Computed values

ZnBe₅N₄ (P3m1, trigonal)
functional: HSE06
computed band gap: 3.78 eV

Cs2NbOCl5 (I4mm)
functional: r2SCANh
computed band gap: 3.23 eV

Rb₂NaMoF₆ (P4/mmm, tetragonal)
functional: r2SCAN+U
computed band gap: 3.74 eV

Cu₃Sn (Fm3̄m, cubic), cell parameters taken from Cu₃Al
functional: LDA
computed band gap: 0.00 eV
experiment: unstrained Cu3Sn (phase not stated): band gap = 0 eV (a metal, no gap)

LaCu (Pnma, orthorhombic)
functional: r2SCAN+rVV10
computed band gap: 0.00 eV

V6GaSn (F4132)
functional: PBE
computed band gap: 0.00 eV

CdMnSe₂ (I4₁/amd, tetragonal)
functional: HSE06
computed band gap: 0.59 eV

Cs₂Ag₂GeTe₄ (Ibam, orthorhombic)
functional: r2SCAN+rVV10
computed band gap: 0.95 eV

ScNi (Pm3̄m, cubic)
functional: PBEsol
computed band gap: 0.00 eV

tin monosulfide, two-dimensional (2D) nanosheet, in-plane strain: +3%, biaxial
functional: r2SCAN
remark: doubtful: it relaxed to a cell whose proportions differ from the given one's by over 8%
computed band gap: 2.14 eV

ordered SrZr₀.₅Ti₀.₅O₃ (P2₁/c, monoclinic)
functional: HSE06
computed band gap: 4.26 eV

Cu₃ScS₄ (R3m, rhombohedral)
functional: r2SCAN
computed band gap: 0.00 eV

RaBe3O4 (P-62c)
functional: HSE06
computed band gap: 5.25 eV

K₄Sc₃SbS₈ (C2/m, monoclinic)
functional: r2SCAN+rVV10
computed band gap: 1.73 eV

NaBa2LuO2(O2)2 (C2)
functional: HSE06
computed band gap: 5.04 eV

Pd₃Rh (Pm3̄m, cubic)
functional: revPBE
computed band gap: 0.00 eV

Mg3OsH6 (Amm2)
functional: DD-r2SCANH with spin-orbit coupling
computed band gap: 2.53 eV

c-boron phosphide, biaxial ε∥ = +2.4%, (001) plane
functional: GW (G₀W₀@PBE)
computed band gap: 1.46 eV
experiment: unstrained BP (adamantine, F-43m): band gap = 2.0 eV (300 K)

AgCuWSe₄ (I222, orthorhombic)
functional: HSE06
computed band gap: 1.83 eV

half-Heusler titanium cobalt antimonide
functional: B3LYP
computed band gap: 1.99 eV

KPt2P2 (C2/m)
functional: r2SCAN
computed band gap: 0.00 eV

Cs₂SnCl₄ (Aea2, orthorhombic)
functional: HSE06
computed band gap: 3.47 eV

CaAs2O6 (P-31m)
functional: GW (G₀W₀@r2SCAN)
computed band gap: 6.66 eV

LaTiNbO₆ (R3, rhombohedral)
functional: HSE06
computed band gap: 3.62 eV